{"formula": "WNi6Rh", "sg": "I4/mmm", "xc": "r2SCAN", "m(W) [μ_B]": -0.06, "m(Rh) [μ_B]": 0.08}
{"formula": "CsHo3Te5", "sg": "Pnma", "xc": "r²SCAN+rVV10", "mh* along b [m₀]": 0.30, "mh* (∥ a) [m₀]": 0.61, "hole effective mass along c [m₀]": 1.5}
{"formula": "a-Si0.7Sr0.3O1.7 on GaN", "xc": "r2SCAN", "remark": "a learned potential made the glass", "volumetric mass density of the gate dielectric [g cm⁻³]": 2.90, "ε_inf (insulator)": 2.36}
{"formula": "ordered Mg0.25Zn0.75Ni", "sg": "P4/mmm", "xc": "r2SCAN", "free-carrier plasma frequency [eV]": 5.35, "r.m.s. Fermi speed [×10⁵ m/s]": 6.89, "ρ·λ [×10⁻¹⁶ Ω m²]": 12.2, "min. plasma freq. [eV]": 4.61, "largest principal value of ωp [eV]": 6.59, "ρλ product along the best axis [×10⁻¹⁶ Ω m²]": 7.96}
{"formula": "Ca2ZrSnO6", "sg": "R3", "case": "(11-20)-oriented surface, O termination above O and O, from the bulk band edges", "xc": "HSE06", "E_vac − E_VBM [eV]": 7.47}
{"formula": "Nb12PtSn3", "sg": "Pmmm", "xc": "r2SCAN", "unscreened Drude plasma frequency ħω_p [eV]": 2.31, "minimum unscreened ħω_p over polarizations [eV]": 1.85, "lowest volume plasmon energy Ep [eV]": 19.56, "localized surface plasmon resonance quality factor −ε1/ε2 at 633 nm": 0.16, "total solar absorptance of an opaque surface [%]": 36, "daylight transmittance of a 10 nm film [%]": 16}
{"formula": "C12H36Cl2MoP4", "sg": "I-42m", "xc": "r²SCAN+rVV10", "remark": "without LO-TO splitting", "ω_max(Γ) [cm-1]": 3153}
{"formula": "Cs4MgCdPb2", "sg": "C2/m", "xc": "r²SCAN shifted to the HSE06 gap with spin–orbit coupling", "long-wavelength limit of the optical refractive index n∞": 3.41, "electronic part of the relative permittivity (εel)": 11.6, "refractive index at 589 nm": 2.79, "optical anisotropy Δn in the long-wavelength limit": 0.798, "refractive-index anisotropy at 589 nm": 0.680, "direct optical absorption onset E_onset at 1 μm⁻¹ [eV]": 0.73}
{"formula": "zinc blende GaAs", "sg": "F-43m", "case": "Ga-on-As antisite defect next to Si replacing As (GaAs–SiAs)", "xc": "HSE06", "complex binding energy (Fermi energy at the valence band edge, energy cost of separating the pair) [eV]": 0.49, "complex binding energy (Fermi energy at mid-gap, energy cost of separating the pair) [eV]": 0.05, "complex binding energy (Fermi energy at the conduction band edge, energy cost of separating the pair) [eV]": -0.55, "complex binding energy (neutral defects, energy cost of separating the pair) [eV]": 0.60}
{"formula": "LiSeF5", "sg": "Cc", "case": "Li vacancy", "xc": "r²SCAN with HSE06 band edges", "remark": "further charges may be stable", "number of unpaired electrons (q = 0)": 1, "number of unpaired electrons (q = -1)": 0.00}
{"formula": "wurtz-stannite AgCd2GaSe4", "sg": "Pmn21", "xc": "r²SCAN+rVV10", "average volume per atom [Å^3/atom]": 26.4}
{"formula": "CaAuZn3", "sg": "I4mm", "xc": "HSE06", "theoretical bandgap energy [eV]": 0.00}
{"formula": "Na3Tm3ZrS8", "sg": "R-3m", "xc": "HSE06", "remark": "4f levels left out", "theoretical bandgap energy [eV]": 2.75}
{"formula": "RbTbS2", "sg": "R-3m", "case": "hole carriers", "xc": "r²SCAN with spin–orbit coupling", "thermoelectric power at 600 K and a carrier density of 1e+18 cm⁻³ [μV K⁻¹]": 639, "thermoelectric power at 600 K and a carrier density of 1e+19 cm⁻³ [μV K⁻¹]": 442, "thermoelectric power at 600 K and a carrier density of 1e+20 cm⁻³ [μV K⁻¹]": 255, "thermoelectric power at 600 K and a carrier density of 1e+21 cm⁻³ [μV K⁻¹]": 109}
{"formula": "Y2MgPd4Ga3", "sg": "P-4m2", "xc": "r2SCAN", "4p orbital population per Ga atom (occupied states)": 2.4, "DOS-weighted average of E − EF over occupied Ga 4p states [eV]": -2.91}
{"formula": "AgGaTeSe", "sg": "Cc", "case": "Mg replacing Ga (MgGa)", "xc": "r²SCAN+rVV10 with HSE06 band edges", "acceptor ionization energy (0/1-) [eV]": 0.03, "charge-state transition level (0/1-) under the CBM [eV]": 1.26}
{"formula": "Mg4Co7Sb6", "sg": "Im-3m", "xc": "r2SCAN", "400–700 nm absorption cross section per volume of a sphere in water in the small-particle limit [μm²/μm³]": 14, "700–1350 nm absorption cross section per volume of a sphere in water in the small-particle limit [μm²/μm³]": 4.0}
{"formula": "K2YAcTe4", "sg": "P2/m", "xc": "r²SCAN+rVV10", "formation energy relative to the convex hull [meV/atom]": 18, "cohesive energy per atom [eV/atom]": 4.20, "calculated density [g cm⁻³]": 4.95, "SOC-corrected formation energy [eV/atom]": -1.687}
{"formula": "cubic In2O3", "case": "Mg replacing In next to Zr replacing In (MgIn–ZrIn)", "xc": "PBE0", "charge-state transition level (1+/0) referenced to the VBM [eV]": 0.79}
{"formula": "Ca4ZrN4", "sg": "P-1", "case": "(01-1)-oriented surface", "xc": "r²SCAN+rVV10", "E_vac − E_VBM [eV]": 2.51}
{"formula": "CsCeCl3", "sg": "Pnma", "xc": "r²SCAN+U", "rigidity modulus [GPa]": 6, "elastic modulus (E) [GPa]": 15}
{"formula": "CoRh2GeO6", "sg": "R3", "xc": "r²SCAN+U", "nearest-neighbour Ge–O distance [Å]": 1.87, "nearest-neighbour Co–O distance [Å]": 2.00, "nearest-neighbour Rh–O distance [Å]": 2.04}
{"formula": "LaSc4Te6", "sg": "Cmcm", "xc": "r²SCAN+rVV10", "La-5d N(EF) per eV per La atom": 0.23, "La-4f N(EF) per eV per La atom": 0.099, "Sc-3d N(EF) per eV per Sc atom": 1.12, "Te-5s N(EF) per eV per Te atom": 0.004, "Te-5p N(EF) per eV per Te atom": 0.056}
{"formula": "LiMnVF6", "sg": "P42nm", "case": "at 300 K", "xc": "r²SCAN+U", "third- to second-order force ratio F3/F2 in percent at classical thermal displacements": 21, "Γ_4ph as a percentage of Γ_total for heat-carrying phonons": 11, "percentage contribution of tunneling to thermal conductivity": 27}